Computed values

- Zn₃Al₂Sn₃N₈ (space group #6), neutral point defect V_N (site 3 of 8), pure-element reservoirs, 32-atom supercell: DFT-LDA (remark: doubtful: it includes the strain energy of another functional's geometry) defect formation energy 2.88 eV